DFT results

According to r2SCAN+U+rVV10, Fr2VI6 (R-3m) has a conventional cell volume (hexagonal axes, Z = 3) of 1122 Å³ and a volume per atom of 41.55 Å³.
At the PET-OMat-S+D3(BJ) (machine-learned potential) level, SrAl2ZrO6 (P4/mmm) shows a conventional cell volume (10 atoms) of 100.8 Å³.
At the PET-OMat-S+D3(BJ) (machine-learned potential) level, HgMg3S2Te2 (P3m1) shows a conventional cell volume of 222.2 Å³, a number of atoms in the cell of 8 and a volume per atom of 27.78 Å³.
According to GGA-PBEsol, Fe5Ga (Cmmm) has a conventional cell volume of 135.7 Å³ and a number of atoms in the cell of 12.
At the r2SCAN+rVV10 level, BaInAsTe (P21/c) shows a conventional cell volume of 536.6 Å³, a number of atoms in the cell of 16 and a volume per atom of 33.54 Å³.
According to SevenNet-0+D3(BJ) (machine-learned potential), LiInO2 (P4/nmm) has a conventional cell volume (Z = 2) of 93.85 Å³.
At the PET-MAD-S 1.6 (machine-learned potential) level, NaMg2AlSe4 (I-42m) shows a conventional cell volume (16 atoms) of 422.9 Å³ and a volume per atom of 26.43 Å³.
At the vdW-DF-cx level, CrF3 (R-3c) shows a conventional cell volume (hexagonal axes) of 276.2 Å³, a number of atoms in the cell of 24 and a volume per atom of 11.51 Å³.